Simulation summary

iron palladium antimonide FePdSb2 (P-3m1) by r2SCAN+rVV10 => max. atomic moment 2.70 Bohr magnetons, magnetic polarization J 0.00 T, abs(P(E_F)) 0.00 %, energy of the lowest non-ferromagnetic order relative to the ferromagnetic state -42 meV per magnetic atom
Rh2CuBi intermetallic (Fm-3m) by r²SCAN => occupation n_6p per Bi atom 3.1, occupied Bi 6p band centre relative to E_F -5.01 eV
La6Ga2ON (Fm-3m) by r2SCAN+rVV10 => ε_2 at 3 eV excluding the intraband (Drude) term 6.5, ε_2 at 5 eV excluding the intraband (Drude) term 7.9
zirconium cobalt aluminum germanide Zr3CoAl3Ge2 (P-62m) by r²SCAN => elastic constant C11 208 GPa, elastic constant C12 95.4 GPa, elastic constant C13 83.2 GPa, elastic constant C33 231 GPa, elastic constant C44 108 GPa
potassium platinum sulfide K3Pt2S4 (Cmcm) by r2SCAN+rVV10 => DOS at E_F 0.41 per eV per atom
ordered Mg0.5Zn0.5S0.75Te0.25 (Amm2), under 2 GPa by PET-OMat-S (machine-learned potential) => lowest optical-branch frequency at the BZ center (negative for an imaginary mode) 43.89 1/cm
KBr2Cl6 (C2/c) by r2SCAN+rVV10 => V_zz(K) 0.52 ×10²¹ V/m², EFG asymmetry (K) 0.97, size of the K NMR quadrupolar coupling C_Q 0.761 MHz, highest zero-field quadrupole resonance frequency of the K nuclei 0.436 MHz, V_zz(Br) 105 ×10²¹ V/m², EFG asymmetry (Br) 0.19
ordered Mg0.5Zn0.5O (R-3m), O_i center, under the most favorable growth conditions for the defect by r2SCAN with HSE06 band edges (remark: further charges may be stable) => energy of defect formation with the Fermi level at the gap centre 3.38 eV
Ti6PdAu intermetallic (Pm-3) by MS2 => atomic volume 16.0 A^3/atom
TaPtGa intermetallic (F-43m), v_Ga center by r2SCAN with HSE06 band edges (remark: further charges may be stable) => number of unpaired electrons in the +1 charge state 0.00, number of unpaired electrons in the 0 charge state 1, number of unpaired electrons in the -1 charge state 2, number of unpaired electrons in the -2 charge state 1, number of unpaired electrons in the -3 charge state 0.00
BaCu6Ge2S8 (Pbcm), Ba vacancy, in the growth that favours it most by r2SCAN with HSE06 band edges (remark: further charges may be stable) => energy of defect formation with the Fermi level at the gap centre 0.74 eV
ordered Ba0.75Sr0.25 (P4/mmm) by r²SCAN => E_form -0.02 eV per atom
Fe3Ni2 intermetallic (Immm) by r²SCAN => mean Bader charge on iron atoms 0.24 e, mean Bader charge on nickel atoms -0.36 e
BaRh3Ga2 intermetallic (P6/mmm) by r²SCAN => absorption cross section per unit volume of a small sphere in water from 400 to 700 nm 23 μm²/μm³, absorption cross section per unit volume of a small sphere in water from 700 to 1350 nm 5.6 μm²/μm³
calcium palladium aluminum silicide CaPdAlSi2 (I-4m2) by r²SCAN => mean Bader basin volume V_Bader of Ca 13.2 Å3, mean Bader basin volume V_Bader of Pd 21.5 Å3, mean Bader basin volume V_Bader of Al 7.3 Å3, mean Bader basin volume V_Bader of Si 22.9 Å3
CdI2-type tin diselenide by GGA-PBEsol => E_form -0.34 eV per atom [observed: formation enthalpy -124.7 kJ/mol (298 K)]
ordered Ba0.25Sr0.75AgIn (Pm) by r²SCAN => D(E) averaged from about 0.4 eV below to about 0.4 eV above E_F 0.547 states/eV per atom
yttrium cobalt silicide Y2Co3Si5 (C2/c), (110) surface plane, outermost layer Si, subsurface 2 Co by r²SCAN => E_vac − E_F 4.63 eV
SnAsTe3 (R3m) by r2SCAN+rVV10 => Sn 5s PDOS at E_F (states/eV/Sn atom) 0.39, Sn 5p PDOS at E_F (states/eV/Sn atom) 0.10, As 4s PDOS at E_F (states/eV/As atom) 0.060, As 4p PDOS at E_F (states/eV/As atom) 0.13, Te 5s PDOS at E_F (states/eV/Te atom) 0.008, Te 5p PDOS at E_F (states/eV/Te atom) 0.52
potassium iron rhodium selenide KFeRhSe3 (P-1) by r²SCAN => V_zz(K) -1.35 ×10²¹ V/m², EFG asymmetry (K) 0.56, size of the K NMR quadrupolar coupling C_Q 1.97 MHz, highest zero-field quadrupole resonance frequency of the K nuclei 1.03 MHz, V_zz(Fe) -6.96 ×10²¹ V/m², EFG asymmetry (Fe) 0.24
hafnium niobium copper silicide HfNbCuSi2 (C2/m) by r²SCAN => elastic constant C46 -2.1 GPa
Ni4Sb3Te5 (R3) by r²SCAN => modulus of rigidity (G) 47.3 GPa, E 119 GPa, Poisson's ratio 0.26, density ρ 8.03 g/cm^3, bulk modulus 83.9 GPa, universal anisotropy factor A_U 0.13
Y4Mg (I4/mmm) by r²SCAN => atomic volume 31.2 A^3/atom
Hg3CeSe2F6 (C2/m) by r2SCAN+rVV10 => effective electron mass in the c direction 7.5 m_0